DFT results

[GGA-PBEsol] Hg2MgHfSe4 in No. 164: unit cell volume = 206.6 Å³, number of atoms in the cell = 8